First-principles data

Compound  Symmetry  Method  Conventional cell volume [Å³]  Number of formula units Z  Volume per atom [Å³]
Cu2 S2 Sc1  P3̄m1  r²SCAN+rVV10  76.90  1  15.38